Formula & Symmetry & System & Method & Remark & Result \\
\hline
TiTaNbIr & F-43m & -1.5% biaxial strain in the (001) plane & PBEsol & - & average DOS within approximately ±0.2 eV of the Fermi level 0.706 states/eV per atom; mean Fermi velocity ⟨vF⟩ 3.764 10⁵ m/s; strain energy per atom 8.707 meV/atom; half-trace of the in-plane stress tensor (compression negative) -6.102 GPa \\
MgZn2WN4 & I-42m & holes & HSE06+SOC & - & thermopower at 300 K for a doping level of 1e+18 cm⁻³ 591 μV/K; thermopower at 300 K for a doping level of 1e+19 cm⁻³ 397 μV/K; thermopower at 300 K for a doping level of 1e+20 cm⁻³ 230 μV/K; thermopower at 300 K for a doping level of 1e+21 cm⁻³ 107 μV/K \\
Zr4GeSi & I422 & - & PET-OMat-S (machine-learned potential) & - & polycrystalline shear modulus in the Voigt-Reuss-Hill approximation 86.15 GPa; VRH Young's modulus 209.2 GPa; elastic tensor component C11 221.4 GPa; elastic tensor component C12 66.32 GPa; elastic tensor component C13 74.90 GPa; elastic tensor component C33 223.1 GPa \\
SrTiN2 & P4/nmm & - & PET-OMAD-S (machine-learned potential) & - & formation energy per atom -1.53 eV per atom \\
Ca₄NpN₄ & #12 & - & HSE06 & - & calculated direct band gap 1.15 eV \\
La₂AuGe & #11 & - & r2SCAN & - & g(EF) 0.70 per eV per atom \\
TiFePt2 & P4/mmm & - & r2SCAN & - & absolute local spin moment on Ti including SOC 0.77 μ_B; absolute local spin moment on Fe including SOC 2.85 μ_B; net spin moment μS from a spin-orbit calculation 1.98 μB per formula unit \\
Zr₅FeSb₃ & #193 & - & r2SCAN & - & modulus of rigidity (G) 69 GPa; elastic modulus 173 GPa \\
Sr₃PtGe₃ & #12 & - & r2SCAN & - & bandgap calculated with spin–orbit coupling (SOC) 0.00 eV \\
Pnma Sb₂S₃(100)/Pnma SnS(100) interface & - & - & r²SCAN+rVV10 with HSE06 band edges & - & valence band discontinuity ΔEv (positive if higher in Sb₂S₃) -1.02 eV; conduction band discontinuity ΔEc (positive if higher in Sb₂S₃) -0.465 eV \\
Bi₂MnSnO₆ & #146 & calculated at 300 K & r²SCAN+U & - & upper cut-off frequency enclosing 50% of the integrated spectral thermal conductivity κ(ω) 40 cm^-1; upper cut-off frequency enclosing 90% of the integrated spectral thermal conductivity κ(ω) 106 cm^-1 \\
Zr3O3N2 & Cm & Cl on O's site, site 2a at 0.9 0 0.55 & r²SCAN with HSE06 band edges & - & donor level (+/0) above Ev 3.33 eV; donor level (+/0) below Ec 0.55 eV; acceptor level (0/-) above Ev 3.59 eV; acceptor level (0/-) below Ec 0.29 eV \\
wolframite-type ScTaO₄ & - & Cl substitutional on O, on the 4g position, fractional coordinates 0.24, 0.12, 0.59 & r²SCAN with HSE06 band edges & further charges may be stable & PL FWHM (300 K, hole capture, initial charge 0) 0.69 eV \\
K₂Cu₂HfSe₄ & #12 & - & r2SCAN & - & Bader partial charge averaged over K sites 0.80 e; Bader partial charge averaged over Cu sites 0.35 e; Bader partial charge averaged over Hf sites 2.10 e; Bader partial charge averaged over Se sites -1.10 e \\
Rh₂ZnGa & #123 & - & r2SCAN & - & Vzz(Rh) -0.21 ×10²¹ V/m²; rhodium electric field gradient (EFG) asymmetry parameter 0.00; Vzz(Zn) 0.72 ×10²¹ V/m²; zinc electric field gradient (EFG) asymmetry parameter 0.00; abs(CQ) for Zn 2.12 MHz; highest Zn NQR frequency 0.635 MHz \\
Ca₂VO₃ & #71 & - & r²SCAN+U & - & formation energy relative to the convex hull 42 meV/atom; density 4.01 g/cm3 \\
Ba2SrBi2 & P-3m1 & - & r²SCAN+rVV10 & - & energy spacing of the two uppermost valence bands 1.06 eV \\
SrCu₄Zn₄ & #87 & - & r2SCAN & - & interband contribution to ε2 at 0.5 eV 101; interband contribution to ε2 at 0.75 eV 56; interband contribution to ε2 at 1 eV 36; interband contribution to ε2 at 1.25 eV 25; interband contribution to ε2 at 1.5 eV 18; interband contribution to ε2 at 2 eV 9.2 \\
glassy Nb₂₈.₅₇O₇₁.₄₃ (at.%) & - & H substitutional on O, mean across sites, Fermi energy at the valence band edge, with molecular H₂ and molecular O₂ as reference states & r2SCAN & the same calculation in HSE06 failed its lab check; a learned potential made the glass & defect formation energy E_f in the +1 charge state 1.27 eV; defect formation energy E_f in the 0 charge state 4.43 eV; defect formation energy E_f in the -1 charge state 7.36 eV \\
EuAgBi & #194 & - & r²SCAN+rVV10 & - & modulus of rigidity (G) 27.1 GPa; elastic modulus 67.8 GPa; lateral contraction ratio ν 0.25; density 9.35 g/cm3; bulk modulus under hydrostatic loading 39.1 GPa; universal elastic anisotropy (AU) 0.79 \\
Zr₃₅Ti₃₆MnAl₃₆ & #166 & - & PBEsol & - & density 5.09 g/cm3; energy relative to competing phases 48 meV/atom; D(EF) 0.98 per eV per atom \\
ZrTaB₂ & #31 & spin-paired calculation & r2SCAN & - & mean atomic volume 12.3 Å^3/atom \\
NaHgF₃ & #161 & - & HSE06 & doubtful & hole conductivity effective mass (directional harmonic mean) 2.181 m₀ \\
ScRuAs & #46 & - & r2SCAN & - & plasma energy ħω_p 2.71 eV; Fermi velocity vF (rms) 3.65 ×10⁵ m/s; ρ0 × λ 26.8 ×10⁻¹⁶ Ω m²; minimum plasma energy ħω_p 0.97 eV; maximum plasma energy ħω_p 4.41 eV; best-axis ρλ 10.8 ×10⁻¹⁶ Ω m² \\
Y₂Cu₂O₅ & #62 & - & HSE06 & - & max abs(m) in Cu atomic spheres 0.69 μ_B; max abs(m) in O atomic spheres 0.16 μ_B \\
Sr₂CeNpN₄ & #10 & - & r²SCAN shifted to the HSE06 gap & - & calculated onset–gap separation (E_onset − E_gap) 0.03 eV; direct absorption edge (α = 10 μm⁻¹) 1.43 eV; direct-transition absorption coefficient α(589 nm) 12 per μm; limiting efficiency of a 0.5-micrometre-thick solar cell based on the direct absorption spectrum 29.7 % \\
ScMo₂N₃ & #12 & - & r2SCAN & - & magnetic moment per atom 0.00 μB/atom \\
ZrTi₂Mo₂N₅ & #166 & - & r2SCAN & - & density 7.35 g/cm3; energy relative to competing phases 195 meV/atom; cohesion energy 6.23 eV per atom; D(EF) 0.34 per eV per atom \\
Mg₂Ni₃P & #166 & - & r2SCAN & - & plasma energy ħω_p 5.00 eV; Fermi velocity vF (rms) 4.87 ×10⁵ m/s; ρ0 × λ 10.5 ×10⁻¹⁶ Ω m²; minimum plasma energy ħω_p 3.67 eV; maximum plasma energy ħω_p 6.93 eV; best-axis ρλ 6.03 ×10⁻¹⁶ Ω m² \\
NaNpSn₂Cl₈ & #2 & - & r²SCAN+rVV10 & - & formation energy per atom -1.74 eV per atom \\
LaMn₂Al₂C & #123 & - & r2SCAN & - & Vzz(C) 3.02 ×10²¹ V/m²; carbon electric field gradient (EFG) asymmetry parameter 0.00 \\
I4/mmm Ba₄Sb₂O(101)/P4₂/mnm TiO₂(101) interface & - & - & r²SCAN+rVV10 with HSE06 band edges & - & valence band discontinuity ΔEv (positive if higher in Ba₄Sb₂O) 2.96 eV; conduction band discontinuity ΔEc (positive if higher in Ba₄Sb₂O) 0.545 eV \\